## amorphous Mg0.7Al0.3O1.15 on GaN
r2SCAN with hybrid band edges results
remark: a learned potential made the glass
valence band offset (semiconductor relative to the insulator): 1.50 eV

## film of largely disordered Al on amorphous ZrO$_2$, with 4.5 interfacial O atoms per nm²
r2SCAN with HSE06 band edges results
remark: a learned potential made the glass; doubtful
hole Schottky barrier: 4.266 eV

## crystalline PtRu on amorphous HfSiO4
r2SCAN with HSE06 band edges results
remark: a learned potential made the glass; doubtful
hole Schottky barrier: 3.54 eV

## crystalline IrPt on amorphous ZrO2 with 2 O/nm² between them
r2SCAN with HSE06 band edges results
remark: a learned potential made the glass; doubtful
hole Schottky barrier: 2.556 eV

## amorphous AlLaO3 on 4H-SiC
r2SCAN with hybrid band edges results
remark: a learned potential made the glass
valence band offset (semiconductor relative to the insulator): 2.22 eV

## B$_{27}$-TiB(001)/orthorhombic PbBr$_2$(101) interface
r2SCAN+rVV10 with HSE06 band edges results
remark: this method failed a lab check: a barrier's change between two metals on one substrate
hole Schottky barrier: 3.01 eV

## CsCl-type PrCd(110)/cubic Bi$_2$Sn$_2$O$_7$(110) interface
r2SCAN+rVV10 with HSE06 band edges results
remark: this method failed a lab check: a barrier's change between two metals on one substrate; 4f levels left out
hole Schottky barrier: 2.99 eV

## crystalline Hf3VN4 on amorphous Al2O3 with 2 O/nm² between them
r2SCAN with HSE06 band edges results
remark: a learned potential made the glass; doubtful
hole Schottky barrier: 4.526 eV

## film of amorphous Ga$_{0.8}$Si$_{0.2}$O$_{1.16}$N$_{0.29}$ on GaN
r2SCAN with hybrid band edges results
remark: a learned potential made the glass
valence band offset (semiconductor relative to the insulator): 0.377 eV

## film of amorphous Ga$_{0.8}$Y$_{0.2}$O$_{1.5}$ on GaN
r2SCAN with hybrid band edges results
remark: a learned potential made the glass
valence band offset (semiconductor relative to the insulator): 1.029 eV

## film of amorphous Sc$_{0.8}$Al$_{0.2}$O$_{1.5}$ on 4H-SiC
r2SCAN with hybrid band edges results
remark: a learned potential made the glass
valence band offset (semiconductor relative to the insulator): 2.12 eV

## film of amorphous Ga$_{0.9}$Sn$_{0.1}$O$_{1.55}$ on 4H-SiC
r2SCAN with hybrid band edges results
remark: a learned potential made the glass
valence band offset (semiconductor relative to the insulator): 2.523 eV

## film of largely disordered BeNb on amorphous HfSiO$_4$
r2SCAN with HSE06 band edges results
remark: a learned potential made the glass; doubtful
hole Schottky barrier: 4.877 eV

## film of amorphous BeO$_{0.61}$N$_{0.26}$ on 4H-SiC
r2SCAN with hybrid band edges results
remark: a learned potential made the glass
valence band offset (semiconductor relative to the insulator): 1.789 eV

## film of Zn$_3$Si on amorphous ZrO$_2$
r2SCAN with HSE06 band edges results
remark: a learned potential made the glass; doubtful
hole Schottky barrier: 3.967 eV

## Sb on amorphous HfO2
r2SCAN with HSE06 band edges results
remark: a learned potential made the glass; doubtful
hole Schottky barrier: 3.39 eV

## Hf3V on amorphous HfSiO4
r2SCAN with HSE06 band edges results
remark: a learned potential made the glass; doubtful
hole Schottky barrier: 4.725 eV

## film of largely disordered TiZr on amorphous HfO$_2$, with 4.5 interfacial O atoms per nm²
r2SCAN with HSE06 band edges results
remark: a learned potential made the glass; doubtful
hole Schottky barrier: 4.523 eV

## film of largely disordered Pb on amorphous HfO$_2$, with 4.5 interfacial O atoms per nm²
r2SCAN with HSE06 band edges results
remark: a learned potential made the glass; doubtful
hole Schottky barrier: 3.245 eV

## film of amorphous Si$_3$N$_4$ on 4H-SiC(0001)
r2SCAN with HSE06 band edges results
remark: this method missed its lab check
valence band offset (semiconductor relative to the insulator): 0.09 eV
CBM of the insulator above the VBM of the semiconductor: 3.68 eV
lab value: the interface of SiC with Si3N4: valence band offset = 0.6 eV (SiC's edge is the higher, film, 6H-SiC (0001) with graphene interlayer, XPS)

## Ni3W on amorphous Al2O3
r2SCAN with HSE06 band edges results
remark: a learned potential made the glass; doubtful
hole Schottky barrier: 3.98 eV

## amorphous Ta0.7In0.3O2.2 on 4H-SiC
r2SCAN with hybrid band edges results
remark: a learned potential made the glass
valence band offset (semiconductor relative to the insulator): 2.27 eV

## film of Pb$_3$Pt on amorphous SiO$_2$
r2SCAN with HSE06 band edges results
remark: a learned potential made the glass; doubtful
hole Schottky barrier: 5.43 eV

## crystalline W3NbC4 on amorphous HfO2 with 2 O/nm² between them
r2SCAN with HSE06 band edges results
remark: a learned potential made the glass; doubtful
hole Schottky barrier: 3.081 eV

## film of amorphous Al$_{0.6}$Pr$_{0.4}$O$_{1.5}$ on 4H-SiC
r2SCAN with hybrid band edges results
remark: a learned potential made the glass; 4f levels left out
valence band offset (semiconductor relative to the insulator): 2.334 eV

## crystalline TaC on amorphous HfSiO4 with 4.5 O/nm² between them
r2SCAN with HSE06 band edges results
remark: a learned potential made the glass; doubtful
hole Schottky barrier: 2.645 eV

## film of crystalline Tc$_3$Re on amorphous HfSiO$_4$, with 7 interfacial O atoms per nm²
r2SCAN with HSE06 band edges results
remark: a learned potential made the glass; doubtful
hole Schottky barrier: 3.456 eV

## film of amorphous Si$_{0.6}$Sr$_{0.4}$O$_{0.97}$N$_{0.42}$ on 4H-SiC
r2SCAN with hybrid band edges results
remark: a learned potential made the glass
valence band offset (semiconductor relative to the insulator): 1.296 eV

## film of largely disordered Hf$_3$Pd on amorphous Al$_2$O$_3$, with 7 interfacial O atoms per nm²
r2SCAN with HSE06 band edges results
remark: a learned potential made the glass; doubtful
hole Schottky barrier: 5.075 eV

## film of W$_3$Ni on amorphous HfO$_2$
r2SCAN with HSE06 band edges results
remark: a learned potential made the glass; doubtful
hole Schottky barrier: 3.904 eV

## film of HfW on amorphous HfO$_2$
r2SCAN with HSE06 band edges results
remark: a learned potential made the glass; doubtful
hole Schottky barrier: 4.378 eV

## film of Ni$_3$Pb on amorphous SiO$_2$
r2SCAN with HSE06 band edges results
remark: a learned potential made the glass; doubtful
hole Schottky barrier: 5.112 eV